{"compound": "Na₃NbS₃Se", "space_group": "R3m, #160", "method": "r2SCAN+D3", "calculated Kane energy EP of the lowest direct interband transition [eV]": 0.90}
{"compound": "cesium metaniobate", "space_group": "P2₁/c, #14", "method": "DFT (r2SCAN)", "calculated Kane energy EP of the lowest direct interband transition [eV]": 0.06}
{"compound": "K₄CdP₂ (potassium cadmium phosphide)", "space_group": "R3̄m, #166", "method": "r2SCAN+rVV10", "calculated Kane energy EP of the lowest direct interband transition [eV]": 0.00}
{"compound": "Cs₂OsWO₈ (cesium osmium tungsten oxide)", "space_group": "I4̄2m, #121", "system": "gap: HSE06, wavelength: 589, thickness: 500", "method": "DFT (r2SCAN)", "calculated Kane energy EP of the lowest direct interband transition [eV]": 0.02}
{"compound": "BaSn₄Ta₄O₁₅ (barium tin tantalum oxide)", "space_group": "Cm, #8", "system": "gap: G0W0, wavelength: 285, thickness: 500", "method": "DFT (r2SCAN)", "calculated Kane energy EP of the lowest direct interband transition [eV]": 0.01}
{"compound": "CaCdO₂ (calcium cadmium oxide)", "space_group": "I4₁/amd, #141", "method": "DFT (r2SCAN)", "calculated Kane energy EP of the lowest direct interband transition [eV]": 3.47}
{"compound": "I₂TeTh", "space_group": "C2/m, #12", "system": "gap: HSE06, wavelength: 589, thickness: 500", "method": "r2SCAN+D4", "calculated Kane energy EP of the lowest direct interband transition [eV]": 0.01}
{"compound": "ThTiO₄ (thorium titanium oxide)", "space_group": "I4₁/amd, #141", "system": "gap: HSE06, wavelength: 589, thickness: 500", "method": "DFT (r2SCAN)", "calculated Kane energy EP of the lowest direct interband transition [eV]": 0.00}
{"compound": "ILiSnTe", "space_group": "P4/mmm, #123", "system": "gap: HSE06, wavelength: 589, thickness: 500", "method": "r2SCAN+rVV10", "calculated Kane energy EP of the lowest direct interband transition [eV]": 2.28}
{"compound": "MoP₄Si₂", "space_group": "P6₃/mmc, #194", "method": "r2SCAN+rVV10", "calculated Kane energy EP of the lowest direct interband transition [eV]": 1.95}
{"compound": "Ca₂IrH₅ (calcium iridium hydride)", "space_group": "I4mm, #107", "method": "DFT (r2SCAN)", "calculated Kane energy EP of the lowest direct interband transition [eV]": 0.77, "calculated absorption onset relative to the band gap [eV]": 0.02}
{"compound": "Na3Cu3As2", "space_group": "R-3m", "method": "DFT (r2SCAN)", "calculated Kane energy EP of the lowest direct interband transition [eV]": 3.69}